Computed values

Crystal  Symmetry  Functional  Result
C15 Ir<sub>2</sub>Sr  -  PBE  unit-cell volume 467.1 Å³; number of atoms in the cell 24; volume per atom 19.46 Å³
Ta<sub>3</sub>ScB<sub>4</sub>  Pmm2  PBEsol  cell volume V 91.63 Å³; number of formula units Z 1; volume per atom 11.45 Å³
Zn<sub>2</sub>In  C2/m  HSE06  volume of the unit cell 114.1 Å³; number of formula units Z 2
BaAgO2  P4/mmm  HSE06  cell volume V (4 atoms) 66.88 Å³
PdRe<sub>4</sub>Ta<sub>2</sub>Ti<sub>3</sub>  P4/mmm  r2SCAN  conventional cell volume 623.2 Å³; number of atoms in the cell 40; volume per atom 15.58 Å³
1T-cobalt disulphide  -  PBE  unit cell volume (Z = 1) 46.35 Å³; volume per atom 15.45 Å³
SnZnRu<sub>2</sub>  Fm-3m  r2SCAN+rVV10  cell volume V (16 atoms) 236.2 Å³
InMg<sub>2</sub>CuSe<sub>4</sub>  I-4  r2SCAN+rVV10  unit-cell volume 402.1 Å³; number of atoms in the cell 16
VRbB<sub>2</sub>O<sub>6</sub>  Pmn2<sub>1</sub>  r2SCAN  unit-cell volume 266.4 Å³; number of atoms in the cell 20
BaFCl  P-6m2  r2SCAN-L  unit cell volume (Z = 1) 73.09 Å³
EuCuSeF  P4/nmm  PBEsol  unit cell volume 135.2 Å³; number of atoms in the cell 8; volume per atom 16.90 Å³
YAgRb<sub>2</sub>F<sub>6</sub>  Fm-3m  HSE06  volume of the unit cell 774.7 Å³; number of atoms in the cell 40; volume per atom 19.37 Å³
ThHfSe4  P2/c  r2SCAN+rVV10  cell volume (Z = 2) 350.6 Å³
Ac<sub>2</sub>GdLaO<sub>6</sub>  C2/m  r2SCAN  unit cell volume (40 atoms) 677.2 Å³; volume per atom 16.93 Å³
Mg<sub>3</sub>SiGe<sub>2</sub>N<sub>6</sub>  P31c  PET-OMat-S (machine-learned potential)  unit cell volume (24 atoms) 285.8 Å³; volume per atom 11.91 Å³
Y8GeAs3Te4  R-3m  r2SCAN+rVV10  conventional cell volume (hexagonal axes, 48 atoms) 1286 Å³
AlAsO4  I-4  r2SCAN  unit cell volume 196.4 Å³; number of formula units Z 2
ZnCd<sub>5</sub>Se<sub>4</sub>Te<sub>2</sub>  P3m1  Stillinger-Weber (force field)  unit cell volume 343.8 Å³; number of formula units Z 1
Ti<sub>2</sub>CdGeO<sub>6</sub>  R3  SevenNet-l3i5 (machine-learned potential)  cell volume (hexagonal axes, 30 atoms) 385.6 Å³
Sn<sub>6</sub>Ni<sub>4</sub>Y  I-42m  MACE-MPA-0 (machine-learned potential)  unit cell volume 436.5 Å³; number of atoms in the cell 22
α-trilithium nitride  -  HSEsol  unit cell volume (Z = 1) 42.36 Å³
Ca2ZnAs2  Cmc21  r2SCAN  volume of the unit cell (20 atoms) 474.4 Å³
AuBiO<sub>2</sub>  P2<sub>1</sub>/m  HSE06  cell volume 142.8 Å³; number of formula units Z 2
LiMg3Sb3  P21/m  r2SCAN+rVV10  unit cell volume 370.3 Å³; number of atoms in the cell 14